| Formula | Space group | System | observed | Functional | Remark | Result |
|---|---|---|---|---|---|---|
| NaCu2VS4 | P-42m | uniaxial strain ∥ [110]: +2.4% | - | HSE | - | electron effective mass 2.77 mₑ |
| MgRh3Sn2 | Cmmm | - | - | r²SCAN | - | interband imaginary permittivity ε″ at 0.5 eV 46; interband imaginary permittivity ε″ at 0.75 eV 23; interband imaginary permittivity ε″ at 1 eV 20; interband imaginary permittivity ε″ at 1.25 eV 19; interband imaginary permittivity ε″ at 1.5 eV 16; interband imaginary permittivity ε″ at 2 eV 14 |
| BaAg6Bi2 | P4/mmm | - | - | r²SCAN+rVV10 | - | 11 component of the elastic stiffness tensor in Voigt notation 99.3 GPa; 12 component of the elastic stiffness tensor in Voigt notation 18.9 GPa; 13 component of the elastic stiffness tensor in Voigt notation 52.8 GPa; 33 component of the elastic stiffness tensor in Voigt notation 90.5 GPa; 44 component of the elastic stiffness tensor in Voigt notation 18.1 GPa; 66 component of the elastic stiffness tensor in Voigt notation 5.8 GPa |
| amorphous B53Mg47 oxynitride with 45% N | - | - | - | r²SCAN+rVV10 | a learned potential made the glass | constant-volume specific heat (harmonic approximation, 100 K) 0.302 J/g·K; constant-volume specific heat (harmonic approximation, 150 K) 0.498 J/g·K; constant-volume specific heat (harmonic approximation, 200 K) 0.664 J/g·K; constant-volume specific heat (harmonic approximation, 250 K) 0.801 J/g·K; constant-volume specific heat (harmonic approximation, 300 K) 0.913 J/g·K; constant-volume specific heat (harmonic approximation, 400 K) 1.08 J/g·K |
| Co3Ni2Ir3 | C2/m | - | - | r²SCAN | - | absolute value of the spin moment μ_S at the Co site (SOC included) 2.01 Bohr magnetons; absolute value of the spin moment μ_S at the Ni site (SOC included) 0.86 Bohr magnetons; absolute value of the spin moment μ_S at the Ir site (SOC included) 0.60 Bohr magnetons; net spin magnetisation including spin-orbit coupling 9.10 μB per formula unit |
| MgHfN2 | I41/amd | T/K = 300 | - | r²SCAN | - | Λ_median of heat-carrying phonons 240 nm; thermal-conductivity-weighted median phonon group velocity 4.1 km/s; median heat-carrier lifetime 59 ps |
| Ti6PdPt | Pm-3 | - | - | MACE-MPA-0 (machine-learned potential) | - | formation enthalpy -0.51 eV atom⁻¹ |
| C18H16N2O4 | P-1 | - | - | rVV10 | doubtful | hole effective mass m_h* harmonically averaged over directions 4.432 mₑ |
| Sc2ReSi2 | P4/mbm | - | - | r²SCAN | - | ω_p 3.35 eV; √⟨v_F²⟩ 4.33 ×10⁵ m/s; product of electrical resistivity ρ and carrier mean free path λ 19.7 ×10⁻¹⁶ Ω m²; min. plasma freq. 3.33 eV; largest intraband plasma frequency 3.35 eV; product of resistivity and electron mean free path along the most favourable axis 19.6 ×10⁻¹⁶ Ω m² |
| PdPtZn | Cm | - | - | r²SCAN | - | mean Bader charge on palladium atoms -0.16 e; mean Bader charge on platinum atoms -0.47 e; mean Bader charge on zinc atoms 0.63 e |
| Sr2Pt3CuGe4 | P-4m2 | - | - | r²SCAN | - | strontium electric field gradient (V_zz) 1.65 ×10²¹ V/m²; Sr-site field-gradient asymmetry parameter 0.75; abs(C_Q) for Sr 12.2 MHz; highest Sr NQR frequency 1.93 MHz; copper electric field gradient (V_zz) 1.22 ×10²¹ V/m²; Cu-site field-gradient asymmetry parameter 0.00 |
| NiPd4 | R-3m | - | - | r²SCAN | - | nickel electric field gradient (V_zz) -1.02 ×10²¹ V/m²; Ni-site field-gradient asymmetry parameter 0.00; abs(C_Q) for Ni 3.98 MHz; highest Ni NQR frequency 1.99 MHz |
| M'-YTaO4 | P2/c | +2% biaxial strain parallel to (100), zero out-of-plane strain | unstrained YTaO4 (M' (modified monoclinic), P2/c): highest zone-centre phonon 818 cm⁻¹ (powder, Raman-active modes only, Raman spectroscopy) | GGA-PBEsol | without LO-TO splitting | highest optical phonon frequency at Γ 785 cm⁻¹ |
| Ce2TeF4 | R-3m | - | - | HSE | - | largest absolute integrated magnetization in any Ce atomic sphere 0.95 Bohr magnetons |
| KNb3O6(TeO3)2 | Pbcm | - | - | r²SCAN | - | calculated SOC-corrected minimum direct gap 3.03 eV |
| La2YAg | P4mm | - | - | r²SCAN | - | nearest-neighbour Y–Ag distance 3.11 angstrom; nearest-neighbour La–Ag distance 3.36 angstrom; nearest-neighbour La–Y distance 3.68 angstrom |
| Ni2PdCu6 | P-6m2 | - | - | r²SCAN | - | μ_Ni 0.40 Bohr magnetons |
| CsN3 | R-3m | - | - | GGA-PBEsol | - | minimum optical phonon frequency ω_min at the Γ point (imaginary modes negative) 99.48 cm⁻¹; relative permittivity ε_r (electronic contribution, averaged over directions) 2.331; long-wavelength refractive index n_∞ averaged over polarisation directions 1.527; birefringence (n_e − n_o) 0.355 |
| BaCaMgSb2 | Cmc21 | at 600 K | - | r²SCAN+rVV10 | - | ω at 50% κ_ph accumulation 39 cm⁻¹; ω at 90% κ_ph accumulation 95 cm⁻¹ |
| HfZrAs2S2 | C2 | P dopant on an As site (P_As), 1/10 substitution | - | HSE | - | substitutional energy -0.16 eV |
| Zr2Nb4In3C3 | C2/c | - | - | r²SCAN | - | D(E_F) 0.34 per eV per atom |
| Ti2Nb3Zn3 | Pmmm | - | - | r²SCAN | metallic, and in good metals electrons carry most of the heat | bulk modulus divided by modulus of rigidity 2.64; compressional wave velocity 5.34 km/s; transverse sound velocity 2.68 km/s; mean sound velocity v_m 3.00 km/s; Debye temperature 354 K; κ_min 0.93 W/mK |
| Y6GeAs5 | C2/m | - | - | r²SCAN | - | color coordinate L* 62; a* (CIELAB colour) 2; CIELAB b* 1; CIELAB chroma C* 2 |
| (O2)PtF6 | R-3 | - | - | r²SCAN+rVV10 | - | nearest-neighbour spacing d(O–O) 1.15 angstrom; nearest-neighbour Pt–F distance 1.86 angstrom |